With r2SCAN+U and HSE06, we obtain for LiMnTiF6 (P321) a vibrational frequency with the highest IR intensity of 445 cm-1, a maximum IR mode intensity of 654 km/mol, a total integrated IR intensity of 3128 km/mol and a frequency of the highest polar LO mode of 629 cm-1.
Calculations on PbF$_{4}$ (I4/mmm, no. 139) with r2SCAN+rVV10 and r2SCAN yield a vibrational frequency with the highest IR intensity of 477 cm-1, a maximum IR mode intensity of 720 km/mol, a total integrated IR intensity of 1230 km/mol and a frequency of the highest polar LO mode of 635 cm-1.
With r2SCAN, we obtain for hexagonal K$_{2}$SiF$_{6}$ a vibrational frequency with the highest IR intensity of 717 cm-1, a maximum IR mode intensity of 1116 km/mol, a total integrated IR intensity of 2253 km/mol and a frequency of the highest polar LO mode of 802 cm-1.
With r2SCAN, we obtain for half-Heusler ZrNiGe (F-43m) a vibrational frequency with the highest IR intensity of 249 cm-1, a maximum IR mode intensity of 840 km/mol, a total integrated IR intensity of 895 km/mol and a frequency of the highest polar LO mode of 279 cm-1.
Calculations on γ-zirconium phosphate (Zr(H$_{2}$PO$_{4}$)(PO$_{4}$)·2H$_{2}$O) with r2SCAN+rVV10 and r2SCAN yield a vibrational frequency with the highest IR intensity of 3087 cm-1, a maximum IR mode intensity of 2293 km/mol, a total integrated IR intensity of 21407 km/mol and a frequency of the highest polar LO mode of 3621 cm-1.
With r2SCAN and HSE06, we obtain for IrPdLaO$_{6}$ (P$\bar{3}$1c, no. 163) a vibrational frequency with the highest IR intensity of 499 cm-1, a maximum IR mode intensity of 3624 km/mol, a total integrated IR intensity of 7487 km/mol and a frequency of the highest polar LO mode of 684 cm-1.
Calculations on rhombohedral perovskite lanthanum chromite with r2SCAN+U and HSE06 yield a vibrational frequency with the highest IR intensity of 396 cm-1, a maximum IR mode intensity of 1590 km/mol, a total integrated IR intensity of 5074 km/mol and a frequency of the highest polar LO mode of 726 cm-1.
Calculations on BiLaBa$_{2}$O$_{6}$ (R$\bar{3}$, no. 148) with r2SCAN yield a vibrational frequency with the highest IR intensity of 511 cm-1, a maximum IR mode intensity of 2241 km/mol, a total integrated IR intensity of 8515 km/mol and a frequency of the highest polar LO mode of 614 cm-1.
Calculations on ZnCrO(PO4) (C2/c) with r2SCAN+U and HSE06 yield a vibrational frequency with the highest IR intensity of 1041 cm-1, a maximum IR mode intensity of 1252 km/mol, a total integrated IR intensity of 6637 km/mol and a frequency of the highest polar LO mode of 1153 cm-1.
Calculations on Ga$_{4}$BaO$_{7}$ (C2/c, no. 15) with r2SCAN yield a vibrational frequency with the highest IR intensity of 641 cm-1, a maximum IR mode intensity of 1031 km/mol, a total integrated IR intensity of 6706 km/mol and a frequency of the highest polar LO mode of 859 cm-1.
Calculations on Tl$_{2}$PbCuN$_{6}$O$_{12}$ (Fmmm, no. 69) with r2SCAN and HSE06 yield a vibrational frequency with the highest IR intensity of 1267 cm-1, a maximum IR mode intensity of 2401 km/mol, a total integrated IR intensity of 9864 km/mol and a frequency of the highest polar LO mode of 1386 cm-1.
With r2SCAN, we obtain for Al$_{6}$La$_{4}$O$_{15}$ (C2/c, no. 15) a vibrational frequency with the highest IR intensity of 711 cm-1, a maximum IR mode intensity of 1406 km/mol, a total integrated IR intensity of 18436 km/mol and a frequency of the highest polar LO mode of 919 cm-1.
With PBEsol+U, we obtain for RuKO$_{4}$ (I4$_{1}$/a, no. 88) a vibrational frequency with the highest IR intensity of 875 cm-1, a maximum IR mode intensity of 805 km/mol, a total integrated IR intensity of 1670 km/mol and a frequency of the highest polar LO mode of 907 cm-1.
Calculations on Ti$_{4}$Sr$_{2}$O$_{9}$F$_{2}$ (C2/m, no. 12) with r2SCAN yield a vibrational frequency with the highest IR intensity of 451 cm-1, a maximum IR mode intensity of 4030 km/mol, a total integrated IR intensity of 25959 km/mol and a frequency of the highest polar LO mode of 948 cm-1.
Calculations on Cu2F5 (C2/c) with r2SCAN and HSE06 yield a vibrational frequency with the highest IR intensity of 511 cm-1, a maximum IR mode intensity of 643 km/mol, a total integrated IR intensity of 2709 km/mol and a frequency of the highest polar LO mode of 633 cm-1.
Calculations on SrFeBP$_{2}$O$_{10}$H$_{2}$ (C2/c, no. 15) with r2SCAN+U and HSE06 yield a vibrational frequency with the highest IR intensity of 3187 cm-1, a maximum IR mode intensity of 2929 km/mol, a total integrated IR intensity of 16922 km/mol and a frequency of the highest polar LO mode of 3233 cm-1.